First-principles data

| Formula | Space group | System | Functional | Remark | Result |
|---|---|---|---|---|---|
| rhombohedral ScLiGa₂ | R3̄m, No. 166 | in the ScCuGa₂ lattice | MS-PBEl | - | density of states within about 0.2 eV of the Fermi level 0.377 states/eV per atom; mean Fermi velocity 5.815 10⁵ m/s |
| trigonal NbW₂S₃Se₃ | P3m1, No. 156 | - | SCAN+rVV10 | - | density of states within about 0.2 eV of the Fermi level 0.298 states/eV per atom |
| tetragonal ZrCuAl₅ | P4/mmm, No. 123 | - | PBEsol+SOC | - | density of states within about 0.2 eV of the Fermi level 0.523 states/eV per atom |
| monoclinic Nb₂VC₂ (001) | C2/m, No. 12 | thickness t = 22.1 Å | HISS | - | density of states within about 0.2 eV of the Fermi level 0.291 states/eV per atom |
| rhombohedral CuGeAsTe | R3m, No. 160 | in the CuSiAsTe lattice | HSE12+SOC | - | density of states within about 0.2 eV of the Fermi level 0.128 states/eV per atom |
| orthorhombic ScRu₂BP | Cmcm, No. 63 | in the YRu₂BP lattice | PBEsol+U+SOC | - | density of states within about 0.2 eV of the Fermi level 0.523 states/eV per atom |
| monoclinic Rb₂IrO₂F₄ | C2/m, No. 12 | - | PBEsol | - | density of states within about 0.2 eV of the Fermi level 0.542 states/eV per atom; spin polarisation near the Fermi level 98.45 %; shear modulus (Hill average) 11.62 GPa; Young's modulus (Hill average) 30.05 GPa; largest spin moment on one atom 0.335 μB; Poisson's ratio (Hill average) 0.293 |
| monoclinic Pt₂Ni₃Al₅ | C2/m, No. 12 | +3% equibiaxial strain in (001), other strain components zero | r2SCAN | - | density of states within about 0.2 eV of the Fermi level 0.388 states/eV per atom; energy relative to the unstrained cell 28.80 meV/atom; mean in-plane stress, positive in tension 11.07 GPa |
| cubic Ni₇Cu | Fm3̄m, No. 225 | in the Ni₇Ag lattice | optB88-vdW | - | density of states within about 0.2 eV of the Fermi level 1.522 states/eV per atom; spin polarisation near the Fermi level -74.67 %; largest spin moment on one atom 0.592 μB |
| YV2Ga2 | I4/mmm | at 20 GPa | AM05 | - | density of states within about 0.2 eV of the Fermi level 0.881 states/eV per atom |
| hexagonal Ta₃NbN₄ | P6̄m2, No. 187 | - | LDA (VWN) | - | density of states within about 0.2 eV of the Fermi level 0.065 states/eV per atom |
| Mg4RhAg | P4/mmm | at 4.5 GPa | HISS+SOC | - | density of states within about 0.2 eV of the Fermi level 0.213 states/eV per atom |
| cubic WO₂ (tungsten(IV) oxide) | Fm3̄m, No. 225 | under an applied pressure of 5 GPa | MS2 | - | density of states within about 0.2 eV of the Fermi level 1.473 states/eV per atom; mean Fermi velocity 2.015 10⁵ m/s |
| PtPd2 | Cmcm | - | HSE03 | doubtful: it relaxed to a cell whose proportions differ from the given one's by over 8% | density of states within about 0.2 eV of the Fermi level 1.120 states/eV per atom |
| YCuZnIn2 | I4mm | on the lattice of YCuZnAl2 | OFR2 | - | density of states within about 0.2 eV of the Fermi level 0.357 states/eV per atom |
| tetragonal YC2 | I4/mmm | +1% uniaxial strain along [110] | PBEsol+SOC | - | density of states within about 0.2 eV of the Fermi level 0.249 states/eV per atom; mean Fermi velocity 9.446 10⁵ m/s; energy relative to the unstrained cell 0.853 meV/atom; uniaxial stress, positive in tension 2.072 GPa |
| TiMoCu | P4/nmm | +1.5% biaxial strain in the (100) plane, other dimensions held | TASK | - | density of states within about 0.2 eV of the Fermi level 0.464 states/eV per atom |
| tetragonal MgYSc (100) | P4/nmm, No. 129 | thickness t = 8.4 Å | v2-sregTM | - | density of states within about 0.2 eV of the Fermi level 1.415 states/eV per atom |
| tetragonal Sc₅Bi₄Se (110) | I4/mmm, No. 139 | thickness t = 11.7 Å | r2SCAN | - | density of states within about 0.2 eV of the Fermi level 0.280 states/eV per atom |
| trigonal Mg₃Pd₄Hg₂ | P3̄m1, No. 164 | - | PBEsol | - | density of states within about 0.2 eV of the Fermi level 0.350 states/eV per atom |
| VO | P4/nmm | (100) surface, 7.0 Å film | r2SCAN | - | density of states within about 0.2 eV of the Fermi level 0.690 states/eV per atom |
| TiW5 | P-3m1 | - | PBEsol | - | density of states within about 0.2 eV of the Fermi level 0.478 states/eV per atom; Drude plasma energy (mean over directions) 6.396 eV; Drude plasma energy (in the basal plane) 6.583 eV; Drude plasma energy (along c) 6.003 eV; resistivity times mean free path, ρλ (mean over directions) 9.664 10⁻¹⁶ Ω m²; resistivity times mean free path, ρλ (in the basal plane) 9.324 10⁻¹⁶ Ω m² |
| cubic AgCu | Pm3̄m, No. 221 | in the PdCu lattice | PBEsol+SOC | - | density of states within about 0.2 eV of the Fermi level 0.292 states/eV per atom |
| tetragonal GdMn₂Si₂ | I4/mmm, No. 139 | biaxial ε∥ = +0.8%, (001) plane | r2SCAN | - | density of states within about 0.2 eV of the Fermi level 0.635 states/eV per atom; spin polarisation near the Fermi level -28.04 %; largest spin moment on one atom 6.776 μB; energy relative to the unstrained cell 1.625 meV/atom; mean in-plane stress, positive in tension 2.061 GPa |